At the DFT (r2SCAN) level, GdOF [P4/nmm] shows a m_e* of 5.60 m₀.

According to r2SCAN+rVV10, AgIn5Se8 [P-42m] has a m_e* of 0.14 m₀.

At the DFT (r2SCAN) level, CaEuCN2Cl2 [No. 8] shows a m_e* of 1.70 m₀.

At the vdW-DF-cx level, CaBaNH [No. 186] (+1.2% uniaxial deformation along [0001]) shows a m_e* of 3.09 m₀.

At the r2SCAN+rVV10 level, SrAl2Cl8 (strontium tetrachloroaluminate) [No. 13] shows a m_e* of 0.53 m₀.

At the HSE06+D3 level, GaAlS2Se [No. 36] (biaxially strained by +0.8% in the (010) plane) shows a m_e* of 0.42 m₀.

At the DFT (r2SCAN) level, Tl2NaKCl8 [No. 82] (-1% uniaxial deformation along [100]) shows a m_e* of 0.58 m₀.

At the r2SCAN+U level, KMnPaO5 [C2/c] shows a m_e* of 4.30 m₀.

According to mBEEF, MgBaPH [No. 156] has a m_e* of 0.52 m₀.

According to r2SCAN+rVV10, Cs3Ac2NpSe6 [C2/m] has a m_e* of 0.54 m₀.

According to TASK, CaCsCO3F [No. 187] has a m_e* of 1.37 m₀.

According to DFT (r2SCAN), GaCuAgF6 [No. 15] has a m_e* of 44.00 m₀.

At the r2SCAN+rVV10 level, HgBe7S5Se3 [P3m1] shows a m_e* of 0.91 m₀.

According to DFT (r2SCAN), CaTiO3 [Imma] has a m_e* of 0.83 m₀.

At the r2SCAN+rVV10 level, CuFr2AsCl6 [No. 225] shows a m_e* of 0.36 m₀.

According to r2SCAN+rVV10, C22H28CuN2O10 [No. 2] has a m_e* of 29.00 m₀.

According to TM, ZnMgC [No. 129] (superlattice with a 1 + 1 repeat) has a m_e* of 0.32 m₀.

At the SCAN level, YCuTe2 [C2/m] shows a m_e* of 0.52 m₀.

At the DFT (r2SCAN) level, Al3Ca6Si8N18 [No. 1] shows a m_e* of 6.80 m₀.

At the rVV10 level, C12H6N2O2S [P21/c] (at 2 GPa) (remark: doubtful: the cell isn't fully relaxed) shows a m_e* of 3.71 m₀.

According to DFT (r2SCAN), DyTb3N4 [No. 221] has a m_e* of 0.18 m₀.

At the r2SCAN+U level, WTiZn2O6 [No. 146] shows a m_e* of 2.20 m₀.

According to DFT (r2SCAN), GaNaSiF6 [No. 149] has a m_e* of 1.20 m₀.

According to DFT (r2SCAN), Mg3CdF8 [Cmmm] (+3% biaxial strain in the (100) plane, other dimensions held) has a m_e* of 0.59 m₀.

At the DFT (r2SCAN) level, AlAgSe2O8 [No. 12] shows a m_e* of 0.46 m₀.

According to r2SCAN+rVV10, Ba3AsP2 [No. 189] has a m_e* of 0.41 m₀.

At the r2SCAN+rVV10 level, K2Ge3As3 [No. 58] shows a m_e* of 1.20 m₀.

According to DFT (r2SCAN), WIn2O6 [No. 19] has a m_e* of 2.10 m₀.

According to DFT (r2SCAN), cubic barium tin oxide [No. 221] has a m_e* of 0.20 m₀. When BaSnO3 (Pm-3m) is measured, the electron mass is 0.4 m_e (film, 298 K, from thermopower versus carrier density, La-doped, thermopower modulation).

According to r2SCAN+rVV10, VOF3 (vanadyl trifluoride) [No. 8] has a m_e* of 34.00 m₀.

At the DFT (r2SCAN) level, RhLiRb2F6 [No. 225] shows a m_e* of 3.40 m₀.

At the hybrid DFT (HSE06) level, rock-salt BaO [Fm-3m] (+3% shear strain between [001] and [110]) (remark: doubtful) shows a m_e* of 0.49 m₀. Experimentally, unstrained BaO (phase not stated) has an electron mass of 0.59 m_e (600 K, Hall mobility).